First-principles data

- Li2CuPO4 (P3221): HSE06 cell volume 262.1 Å³, number of formula units Z 3, volume per atom 10.92 Å³
- MgHgZn3S5 (R3m): r²SCAN+D3(BJ)-ATM+SOC cell volume (hexagonal axes) 632.7 Å³, number of atoms in the cell 30
- Sr4Au6GaSi (Fmm2): SCAN+rVV10 cell volume (48 atoms) 1161 Å³
- LiBaAgTe2 (I-4m2): r²SCANh cell volume 292.2 Å³, number of atoms in the cell 10
- HfZrGe4 (Amm2): PBEsol cell volume 211.0 Å³, number of atoms in the cell 12
- Pt4NiCd (P4/mmm): LDA cell volume 86.52 Å³, number of formula units Z 1
- disodium octaborate (P21/c): MS2 cell volume (Z = 4) 970.6 Å³
- trinickel silicide (Pm-3m): r2SCAN cell volume (4 atoms) 41.60 Å³, volume per atom 10.40 Å³
- BaAu2H (Imm2): r2SCAN cell volume (16 atoms) 354.6 Å³
- La2Pt2Ag (Cmmm): WC cell volume (Z = 2) 240.6 Å³
- Ba2TlO3F (P4/nmm): PBEsol cell volume (Z = 2) 253.4 Å³, volume per atom 18.10 Å³
- Cs2AgCuTe2 (Amm2): HSE06 cell volume (Z = 2) 438.5 Å³, volume per atom 36.54 Å³